DFT results

crystal & symmetry & method & result \\
\hline
Tl2GeSe2S & C2/m & r2SCAN+rVV10 & m*h,b 0.35 m₀; hole eff. mass (19° from [101]) 1.2 m₀; effective mass of holes in the [10−1] direction 1.7 m₀ \\
orthorhombic BaLa2MgO5 & Immm, orthorhombic & r2SCAN meta-GGA & m*h,b 2.9 m₀; mh* along c 3.0 m₀; hole effective mass along [100] 3.5 m₀ \\
monoclinic ErI2Br & C2/m, monoclinic & r2SCAN+rVV10 & hole eff. mass (4° from [101]) 0.57 m₀; hole eff. mass (5° from [10−1]) 1.8 m₀; m*h,b 1.9 m₀ \\
monoclinic Ac2CuSnO6 & C2/m, monoclinic & r2SCAN meta-GGA & hole eff. mass (6° from bc-plane normal) 1.0 m₀; effective mass of holes at 6° to the c-axis 2.8 m₀; m*h,b 2.8 m₀ \\